Calculated properties

Ni-Pt-Al compound NiPt5Al2 (I4/mmm, no. 139) by DFT-HSE06 -> volume of the unit cell 227.8 Å³, number of atoms in the cell 16